First-principles data

* FeGe$_2$O$_4$ (Imma, #74): r²SCAN+U mean Fe spin magnetic moment including the spin polarization it induces 4 μB
* C$_{14}$H$_{22}$CoN$_4$O$_{10}$ (P-1, #2): r²SCAN+rVV10 mean Co spin magnetic moment including the spin polarization it induces 3 μB
* rubidium hexachlorotechnetate(IV) (I4/mmm, #139): r²SCAN+rVV10 mean Tc spin magnetic moment including the spin polarization it induces 3 μB
* MgRh$_2$IrO$_6$ (R3, #146): DFT (r2SCAN) mean Ir spin magnetic moment including the spin polarization it induces 1 μB